First-principles data

* SnBrF (Pnma): r²SCAN+rVV10 density ρ 5.23 g/cm³, energy above the lowest-energy combination of other phases 12 meV/atom, E_coh 3.59 eV per atom
* CaFeVO4 (Pnma): r²SCAN+U density ρ 3.99 g/cm³
* PdPtSe2 (Pmmm): r2SCAN density ρ 8.76 g/cm³, energy above the lowest-energy combination of other phases 25 meV/atom, E_coh 4.08 eV per atom, DOS at the Fermi level 0.10 per eV per atom
* Gd2SnS5 (Pbam): PBE density ρ 5.74 g/cm³, energy above the lowest-energy combination of other phases 11 meV/atom, E_coh 4.67 eV per atom; vs expt.: density = 5.907 g/cm³ (orthorhombic, from X-ray cell)
* CsMnH3 (P63/mmc): r²SCAN+rVV10 density ρ 4.09 g/cm³, E_coh 2.42 eV per atom
* LiScSe2 (Imma): r²SCAN+D4 density ρ 4.35 g/cm³, energy above the lowest-energy combination of other phases 62 meV/atom
* Rb2OsTaO6 (Imma): r²SCAN+rVV10 density ρ 7.18 g/cm³, energy above the lowest-energy combination of other phases 26 meV/atom, E_coh 5.71 eV per atom
* Fe7B3 (P63mc): r2SCAN density ρ 7.35 g/cm³, energy above the lowest-energy combination of other phases 67 meV/atom, E_coh 5.28 eV per atom, DOS at the Fermi level 0.36 per eV per atom
* NbWB4 (P6/mmm): r2SCAN density ρ 9.88 g/cm³, E_coh 6.93 eV per atom, DOS at the Fermi level 0.389 per eV per atom
* magnesium bromate (Fdd2): r2SCAN density ρ 4.00 g/cm³, energy above the lowest-energy combination of other phases 246 meV/atom, E_coh 2.81 eV per atom
* KScHfO4 (Pmma): r2SCAN density ρ 4.84 g/cm³, energy above the lowest-energy combination of other phases 54 meV/atom, E_coh 6.57 eV per atom
* lithium niobite (LiNbO2), spin-paired calculation: r2SCAN density ρ 5.75 g/cm³, E_coh 6.03 eV per atom
* SrNiTeO6 (R3): r²SCAN+U density ρ 4.92 g/cm³, energy above the lowest-energy combination of other phases 45 meV/atom
* Sc2Ti2O7 (C2/m): r2SCAN density ρ 3.66 g/cm³, E_coh 6.93 eV per atom
* CsCoCl3 (P63/mmc): r²SCAN+U+rVV10 density ρ 3.74 g/cm³
* K3PdP2I (Cmcm): r²SCAN+rVV10 density ρ 3.28 g/cm³, energy above the lowest-energy combination of other phases 30 meV/atom, E_coh 3.15 eV per atom